Simulation summary

formula & space group & functional & remark & result \\
\hline
Hg3S2Se & R3m & LDA & - & unit cell volume (hexagonal axes, Z = 3) 466.4 Å³ \\
hexagonal V$_{2}$AuC & P6$_{3}$/mmc, no. 194 & r2SCAN & - & unit cell volume (Z = 2) 98.88 Å³ \\
trigonal YTiZr & P3m1, no. 156 & PBEsol & - & unit cell volume (3 atoms) 67.93 Å³ \\
monoclinic AgAlSeTe & C2, no. 5 & PET-OMat-S+D3(BJ) (machine-learned potential) & - & unit cell volume (16 atoms) 433.0 Å³; volume per atom 27.06 Å³ \\
2H-WSSe & - & r2SCAN+D3(BJ) & - & unit cell volume 115.0 Å³; number of atoms in the cell 6; volume per atom 19.17 Å³ \\
CuNi2PtO5 & Cmmm & r2SCAN+U & - & unit cell volume (144 atoms) 1515 Å³ \\
tetragonal Lu$_{4}$Cu$_{4}$O$_{4}$SSe$_{3}$ & P4mm, no. 99 & r2SCAN & - & unit cell volume (16 atoms) 247.7 Å³ \\
hexagonal GaInO3 & P63/mmc & LDA & - & unit cell volume 112.0 Å³; number of formula units Z 2; volume per atom 11.20 Å³ \\
Pb4S3Br2 & Cmcm & r2SCAN+rVV10 & - & unit cell volume (Z = 4) 1041 Å³ \\
cubic ordered MgIn$_{1.25}$Ga$_{0.75}$ & P-43m, no. 215 & r2SCAN & - & unit cell volume 282.6 Å³; number of atoms in the cell 12 \\
tetragonal BaAuSn$_{2}$Ge & I4mm, no. 107 & PBE & - & unit cell volume 271.7 Å³; number of formula units Z 2 \\
monoclinic CuNbO$_{3}$ & C2/m, no. 12 & HSE06 & - & unit cell volume (40 atoms) 562.0 Å³; volume per atom 14.05 Å³ \\
trigonal TiSi$_{3}$O$_{8}$ & P3m1, no. 156 & SevenNet-l3i5 (machine-learned potential) & - & unit cell volume 228.2 Å³; number of formula units Z 1 \\
KCdSbI5Br & P1 & PET-MAD-S 1.6+D3(BJ) (machine-learned potential) & - & unit cell volume 366.7 Å³; number of atoms in the cell 9; volume per atom 40.75 Å³ \\
LiCaBi & Pnma & r2SCAN+rVV10 & - & unit cell volume (12 atoms) 307.4 Å³ \\
defect chalcopyrite ZnIn$_{2}$Se$_{4}$ & - & PBEsol & - & unit cell volume (Z = 2) 370.4 Å³ \\
trigonal ordered Mg$_{0.5}$Cd$_{0.25}$Zn$_{0.25}$O & P3m1, no. 156 & WC & - & unit cell volume (8 atoms) 104.0 Å³ \\
trigonal ordered MnSb$_{0.5}$As$_{0.25}$P$_{0.25}$ & P-3m1, no. 164 & PBEsol & - & unit cell volume 123.2 Å³; number of atoms in the cell 8 \\
monoclinic ordered AuBr$_{1.5}$Cl$_{0.5}$ & Pm, no. 6 & r2SCAN+D3(BJ) & - & unit cell volume (6 atoms) 168.1 Å³ \\
triclinic NaH$_{2}$P$_{3}$O$_{9}$ & P-1, no. 2 & PBEsol & - & unit cell volume (30 atoms) 307.1 Å³ \\
orthorhombic NaBiSiO$_{5}$ & Pna2$_{1}$, no. 33 & r2SCAN & - & unit cell volume (Z = 8) 943.4 Å³ \\
rhombohedral PdNiSi$_{4}$ & R-3m, no. 166 & SevenNet-0 (machine-learned potential) & doubtful: it relaxed to a cell whose proportions differ from the given one's by over 8% & unit cell volume (hexagonal axes) 265.3 Å³; number of atoms in the cell 18 \\
trigonal Al$_{2}$CrF$_{9}$ & P-3m1, no. 164 & r2SCAN+U & - & unit cell volume (Z = 1) 148.0 Å³; volume per atom 12.33 Å³ \\
tetragonal CSi$_{2}$ & I-4m2, no. 119 & PBEsol & - & unit cell volume 154.4 Å³; number of formula units Z 4; volume per atom 12.87 Å³ \\
tetragonal CaScHfIr$_{2}$ & I-4m2, no. 119 & r2SCAN & - & unit cell volume (10 atoms) 217.0 Å³ \\
tetragonal In$_{2}$PAs & P-4m2, no. 115 & PET-OMat-S (machine-learned potential) & - & unit cell volume 112.1 Å³; number of formula units Z 1 \\
hexagonal HfNb$_{3}$Mn$_{4}$Ge$_{4}$ & P-62m, no. 189 & LDA & - & unit cell volume 502.9 Å³; number of atoms in the cell 36 \\
KInSe2 & P-3m1 & r2SCAN+D3(BJ) & - & unit cell volume 107.3 Å³; number of formula units Z 1; volume per atom 26.83 Å³ \\
tetragonal SrPd$_{2}$Ge$_{2}$ & I4/mmm, no. 139 & MS2 & - & unit cell volume 196.9 Å³; number of atoms in the cell 10 \\
tetragonal Au$_{2}$CdI$_{4}$ & P-42m, no. 111 & PBEsol & - & unit cell volume (Z = 1) 246.5 Å³; volume per atom 35.21 Å³ \\
nitratine (NaNO3) & R-3c & r2SCAN & - & unit cell volume (hexagonal axes) 365.4 Å³; number of formula units Z 6; volume per atom 12.18 Å³ \\
monoclinic Zn$_{4}$SSe$_{3}$ & Pm, no. 6 & Stillinger-Weber (force field) & - & unit cell volume 176.6 Å³; number of formula units Z 1; volume per atom 22.07 Å³ \\